First-principles data

crystal & symmetry & method & unit cell volume [Å³] & number of atoms in the cell & volume per atom [Å³] \\
\hline
Mn6 Pt1 Ru1 & P4/mmm & r2SCAN & 113.0 & 8 & 14.13 \\